Computed values

crystal	space group	system	method	remark	result
ErAuSn(110) covered by LaRh(001), fit 2	-	-	r2SCAN+rVV10	-	shortest distance across 2.69 Å; interface dipole -1.09 eV
La<sub>2</sub>Mn<sub>4</sub>AlGa<sub>3</sub>C<sub>2</sub>	I4mm, No. 107	-	DFT-PBEsol	-	energy of mixing from LaMn2Al2C and LaMn2Ga2C in the P4/mmm structure -0.191 meV/atom; Poisson's ratio (Hill average) 0.210; longitudinal speed of sound in a polycrystal 6.266 km/s; transverse speed of sound in a polycrystal 3.795 km/s; elastic Debye temperature 512.0 K
Sc<sub>5</sub>RhZn<sub>4</sub>	P4/mmm, No. 123	-	PBEsol+DMFT	-	largest lasting moment of a d shell in the paramagnet 0.068 μB; largest instantaneous moment of a d shell 1.188 μB; mass enhancement of the quasiparticles 1.009
Al<sub>5</sub>C<sub>3</sub>N(0001) covered by Te(10-10)	-	-	r2SCAN+rVV10	-	work of separation 0.417 J/m²; shortest distance across 2.89 Å; interface dipole 0.169 eV
CdGa<sub>4</sub>As<sub>4</sub>Se	R3m, No. 160	electron carriers	HSE06 with spin–orbit coupling	-	Seebeck coefficient at 300 K (doping 1e+18 per cm³) -157 μV/K; Seebeck coefficient at 300 K (doping 1e+19 per cm³) -47 μV/K
Ag9Zn2In	P4/mmm	-	DFT-r2SCAN	-	interband ε2 (3 eV) 3.2; interband ε2 (5 eV) 3.6
C2/m Lu2Si2O7(010) on P63/mmc SrCuAs(0001)	-	-	r2SCAN+rVV10 with HSE06 band edges	-	valence offset (film less substrate) -5.12 eV; conduction offset (film less substrate) 1.08 eV
BaNb<sub>7</sub>O<sub>9</sub>(001) covered by TiAlN<sub>2</sub>(001) [rock salt (100)]	-	-	r2SCAN+rVV10	-	work of separation 3.07 J/m²; shortest distance across 2.05 Å; contact potential -1.33 eV
NiCuIn	Amm2	-	DFT-HSE06	-	bulk modulus 100 GPa
Cd<sub>2</sub>GeSiAs<sub>2</sub>P<sub>2</sub>	C2, No. 5	-	TASK	-	mean electron mass 0.23 m_e
C<sub>3</sub>S<sub>2</sub> (carbon subsulfide)	Cmce, No. 64	-	the Bethe-Salpeter equation for an X-ray absorption spectrum (on r2SCAN's bands)	-	cross-section at the first peak of the C K edge by the Bethe-Salpeter equation 8.60 Mb
Y<sub>4</sub>Ga<sub>3</sub>Si	Pmm2, No. 25	-	DFT-r2SCAN	-	net moment 0.15 μB/atom
Pd<sub>6</sub>Si<sub>2</sub>B	P-62m, No. 189	-	DFT-r2SCAN	-	mean Bader basin volume (Pd) 14.9 Å³; mean Bader basin volume (Si) 11.0 Å³; mean Bader basin volume (B) 7.4 Å³
SbGaO<sub>2</sub>Se	P4mm, No. 99	-	DFT-PBEsol	without LO-TO splitting	top optical phonon 500 cm-1
Sc<sub>6</sub>Ge<sub>2</sub>BiTe<sub>3</sub>	C2/m, No. 12	-	DFT-r2SCAN	-	plasma frequency 2.70 eV; rms Fermi velocity 5.23 ×10⁵ m/s; resistivity times mean free path 36.1 ×10⁻¹⁶ Ω m²; lowest plasma frequency 2.42 eV; highest plasma frequency 2.97 eV; resistivity times mean free path along best axis 30.7 ×10⁻¹⁶ Ω m²
MnGe<sub>3</sub>Cl<sub>8</sub>	P1, No. 1	-	r2SCAN+U+rVV10	-	Neel temperature 8.9 K; mean field temperature 43 K; Curie Weiss temperature -43 K; magnon bandwidth 4.4 meV; fastest magnon speed 3.5 km/s; slowest magnon speed 0.31 km/s
ZnGeAsP	I212121	-	DFT-r2SCAN	-	strongest infrared line 351 cm-1; strongest infrared line's intensity 180 km/mol; total infrared intensity 775 km/mol; highest polar longitudinal frequency 370 cm-1
CsKTeF<sub>6</sub>	P3, No. 143	-	DFT-r2SCAN	-	electron density of states mass 2.9 m_e; effective density of conduction states at 300 K 1.2e+20 per cm³; distance to the next conduction band 0.29 eV; hole mass 17 m_e; hole density of states mass 12 m_e; effective density of valence states at 300 K 1.1e+21 per cm³
C<sub>5</sub>H<sub>6</sub>N<sub>2</sub>NiO<sub>6</sub>	P-1, No. 2	-	DFT-HSE06	-	theoretical band gap 4.60 eV
Cu18In9Ga8IrO36	P-3m1	-	r2SCANh	-	theoretical band gap with spin-orbit coupling 1.53 eV; density 6.60 g/cm³; energy above competing phases 60 meV/atom
AuNCO	Cmcm	at 8 GPa	rev-vdW-DF2	-	mean electron mass 0.15 m_e
Si<sub>2</sub>N<sub>2</sub>O (disilicon dinitride oxide)	Cmc2<sub>1</sub>, No. 36	(001) plane strained biaxially by +1.5%	DFT-r2SCAN	-	longest distance from Si to its first shell of neighbours 1.741 Å; strain normal to the (001) plane -0.457 %
Hf<sub>2</sub>TiN<sub>3</sub>	I4/mmm, No. 139	j: 0.0, double counting: following, bands: r2scan, kelvin: 600	r2SCAN+DMFT at 600 K with J = 0 eV	-	magnetic ions' share of the states at the poorer edge of the gap by DMFT, taken as 0 if there is no gap or a wide band sets it 0.00 %
C12H17ClN2OS	P-1	-	r2SCAN+rVV10	-	mean Bader basin volume (C) 9.0 Å³; mean Bader basin volume (H) 6.0 Å³; mean Bader basin volume (O) 15.2 Å³; mean Bader basin volume (N) 13.1 Å³; mean Bader basin volume (S) 26.4 Å³; mean Bader basin volume (Cl) 35.3 Å³